First-principles data

## Mg2MnNi3 (P63/mmc)
DFT (r2SCAN) results
cell volume (12 atoms): 162.0 Å³